Calculated properties

SmHoMn2Fe2Ge2C2 in Cm, No. 8 | r2SCAN meta-GGA | unit cell volume (20 atoms) 294.6 Å³